Compound  Space group  Method  Result
calcium polonide  #194  r²SCAN+rVV10  unit cell volume (8 atoms) 276.3 Å³
Hg1 Mg1 O2  #166  MACE-MPA-0 (machine-learned potential)  cell volume V (hexagonal axes) 168.2 Å³; number of formula units Z 3
F1 Na2 Te2 Y1  #65  WC  cell volume V (Z = 2) 335.0 Å³
Cd1 Li2 Se4 Si1  #82  PBEsol  volume of the conventional unit cell 380.9 Å³; number of formula units Z 2
Al2 Cu1 Ru1  #186  PBEsol  volume of the conventional unit cell (8 atoms) 113.7 Å³
B1 In2 P3  #44  LDA  unit cell volume (Z = 2) 235.5 Å³
ZnGeN2  P-4m2  r²SCAN  cell volume V (4 atoms) 45.08 Å³
Hf1 O8 Th3  #221  r²SCAN+rVV10  unit-cell volume (Z = 1) 162.7 Å³; volume per atom 13.56 Å³
As2 Cd2 Cs1 K1  #164  PBEsol  volume of the conventional unit cell 189.9 Å³; number of formula units Z 1; volume per atom 31.64 Å³
MoRh  Cmmm  r²SCAN+D3(BJ)  conventional cell volume 115.9 Å³; number of atoms in the cell 8
Au1 I4 K5  #139  LDA  unit-cell volume 772.3 Å³; number of atoms in the cell 20
AuBi2Se  R-3m  r²SCAN+rVV10  unit cell volume (hexagonal axes, 12 atoms) 313.2 Å³
Mg3CdS4  P-43m  r²SCAN+D4  unit cell volume 184.6 Å³; number of formula units Z 1
LiVSi2O6  C2/c  SevenNet-0 (machine-learned potential)  unit-cell volume (Z = 4) 435.9 Å³
Ag5 F12 H2  #12  r²SCAN  volume of the conventional unit cell (38 atoms) 488.7 Å³
Ir1 Mo1  #38  r²SCAN  unit cell volume (Z = 8) 237.4 Å³; volume per atom 14.84 Å³
Cu6 Mg4 Pd1 Pt1  #166  r²SCAN  cell volume V (hexagonal axes) 528.3 Å³; number of atoms in the cell 36
Ca2Zr5O12  P-1  PBE  unit cell volume 246.0 Å³; number of formula units Z 1
F1 O7 Ta3  #10  r²SCAN+rVV10  unit cell volume (Z = 4) 585.6 Å³
hexagonal diamond Si  P63/mmc  PBEsol  volume of the conventional unit cell 80.43 Å³; number of atoms in the cell 4
ScNi2Si  Cmcm  r²SCAN  conventional cell volume (Z = 4) 216.2 Å³
Cs3NaNp2O9  P-3m1  r²SCAN  volume of the unit cell 264.8 Å³; number of formula units Z 1
Pd1 Pt3 Sb8  #148  MACE-MPA-0 (machine-learned potential)  unit cell volume (hexagonal axes, Z = 3) 846.3 Å³
Al3GaN4  P-43m  r²SCAN  unit cell volume 85.25 Å³; number of formula units Z 1